* AlVW2O8 [P2/c, monoclinic], 300 K: r2SCAN+U cubic anharmonic force as a percentage of the harmonic force at classical thermal displacements 14, percentage contribution of four-phonon processes to the scattering of heat-carrying phonons 3, percentage contribution of tunneling to thermal conductivity 4
* MgInF5 [C2/c], at 300 K: r2SCAN meta-GGA cubic anharmonic force as a percentage of the harmonic force at classical thermal displacements 20, percentage contribution of four-phonon processes to the scattering of heat-carrying phonons 21, percentage contribution of tunneling to thermal conductivity 20
* Ca3Zn2P4 [C2/m, monoclinic], 600 K: r2SCAN meta-GGA cubic anharmonic force as a percentage of the harmonic force at classical thermal displacements 30, percentage contribution of four-phonon processes to the scattering of heat-carrying phonons 11, percentage contribution of tunneling to thermal conductivity 14
* Al2Sn(BO3)2F2 [I41/amd, tetragonal], 300 K: r2SCAN meta-GGA cubic anharmonic force as a percentage of the harmonic force at classical thermal displacements 12, percentage contribution of four-phonon processes to the scattering of heat-carrying phonons 8, percentage contribution of tunneling to thermal conductivity 13
* Na4RuH6 [R-3c, rhombohedral], 300 K: r2SCAN meta-GGA cubic anharmonic force as a percentage of the harmonic force at classical thermal displacements 22
* CuFeO(PO4) [Pnma, orthorhombic], 300 K: r2SCAN+U cubic anharmonic force as a percentage of the harmonic force at classical thermal displacements 15, percentage contribution of four-phonon processes to the scattering of heat-carrying phonons 12, percentage contribution of tunneling to thermal conductivity 11
* Ba2Sc2O5 [Ima2, orthorhombic], 300 K: r2SCAN meta-GGA cubic anharmonic force as a percentage of the harmonic force at classical thermal displacements 16, percentage contribution of four-phonon processes to the scattering of heat-carrying phonons 9, percentage contribution of tunneling to thermal conductivity 14
* YSF [Pnma, orthorhombic], 300 K: r2SCAN meta-GGA cubic anharmonic force as a percentage of the harmonic force at classical thermal displacements 17, percentage contribution of four-phonon processes to the scattering of heat-carrying phonons 15, percentage contribution of tunneling to thermal conductivity 6